Simulation summary

Formula; Symmetry; Method; Remark; Magnetic moment per formula unit [μB]
Ni3In; P63/mmc; rev-vdW-DF2; other calculations of this phase find no net moment; 0.51
orthorhombic Ba2LaInSe5; Cmc2_1, No. 36; r2SCAN+rVV10; -; 0.00
chalcopyrite AgGaTe2; -; HSEsol; -; 0.00
hexagonal YFeCo3B; P6/mmm, No. 191; GGA-PBE; other calculations of this phase find no net moment; 4.51
hexagonal Sc3V2Si3; P6_3/mcm, No. 193; r2SCAN meta-GGA; -; 0.00
orthorhombic Ag2HfO3; P2_12_12_1, No. 19; r2SCAN meta-GGA; -; 0.00
trigonal Be2HfZrTe2; P-3m1, No. 164; r2SCAN+rVV10; -; 0.00
orthorhombic TaMnNiRh5; Pmmm, No. 47; BEEF-vdW; another spin order may be lower; 3.54